According to r2SCAN + spin-orbit coupling, Ge2Sb2Se5 (space group P-3m1) (remark: The undoped crystal's own electrons and holes change the coefficient by 10 μV/K or more up to 10²⁰ per cm³ at 300 K, up to 10²⁰ at 600 K and up to 10²⁰ at 900 K, and the second set's often at heavier doping and lower temperature too. Those values, of which some even have their sign reversed, hang on the overlap, and on giving electrons and holes the same relaxation time. r2SCAN can close a real gap. HSE06 gives these bands no gap) has an intrinsic conductivity per unit relaxation time (σ/τ) at T = 300 K of 9.9 ×10¹⁸ per Ω m s, an intrinsic conductivity per unit relaxation time (σ/τ) at T = 600 K of 15 ×10¹⁸ per Ω m s and an intrinsic conductivity per unit relaxation time (σ/τ) at T = 900 K of 19 ×10¹⁸ per Ω m s.
According to r2SCAN + spin-orbit coupling, Ca2AgScTe4 (space group P2/m) (remark: The undoped crystal's own electrons and holes change the coefficient by 10 μV/K or more up to 10¹⁹ per cm³ at 600 K and up to 10²⁰ at 900 K, and the second set's often at heavier doping and lower temperature too. Those values, of which some even have their sign reversed, hang on the gap, and on giving electrons and holes the same relaxation time. r2SCAN usually makes a gap too narrow. HSE06 gives these bands a gap of 0.77 eV) has an undoped conductivity-to-relaxation-time ratio in the third most conductive principal direction at 300 K of 0.00081 ×10¹⁸ per Ω m s, an undoped conductivity-to-relaxation-time ratio in the third most conductive principal direction at 600 K of 0.047 ×10¹⁸ per Ω m s and an undoped conductivity-to-relaxation-time ratio in the third most conductive principal direction at 900 K of 0.22 ×10¹⁸ per Ω m s.
At the r2SCAN + spin-orbit coupling level, half-Heusler LiInSn (space group F-43m) (remark: The undoped crystal's own electrons and holes change the coefficient by 10 μV/K or more up to 10²⁰ per cm³ at 300 K, up to 10²⁰ at 600 K and up to 10²⁰ at 900 K, and the second set's often at heavier doping and lower temperature too. Those values, of which some even have their sign reversed, hang on the overlap, and on giving electrons and holes the same relaxation time. r2SCAN can close a real gap. HSE06 gives these bands no gap) shows an intrinsic conductivity per unit relaxation time (σ/τ) at T = 300 K of 34 ×10¹⁸ per Ω m s, an intrinsic conductivity per unit relaxation time (σ/τ) at T = 600 K of 38 ×10¹⁸ per Ω m s and an intrinsic conductivity per unit relaxation time (σ/τ) at T = 900 K of 45 ×10¹⁸ per Ω m s.
According to r2SCAN + spin-orbit coupling, Bi2S3 (space group C2/m) (remark: The undoped crystal's own electrons and holes change the coefficient by 10 μV/K or more up to 10¹⁹ per cm³ at 600 K and up to 10²⁰ at 900 K, and the second set's often at heavier doping and lower temperature too. Those values, of which some even have their sign reversed, hang on the gap, and on giving electrons and holes the same relaxation time. r2SCAN usually makes a gap too narrow. HSE06 gives these bands a gap of 0.62 eV) has an undoped conductivity-to-relaxation-time ratio in the third most conductive principal direction at 300 K of 0.00053 ×10¹⁸ per Ω m s, an undoped conductivity-to-relaxation-time ratio in the third most conductive principal direction at 600 K of 0.064 ×10¹⁸ per Ω m s and an undoped conductivity-to-relaxation-time ratio in the third most conductive principal direction at 900 K of 0.36 ×10¹⁸ per Ω m s.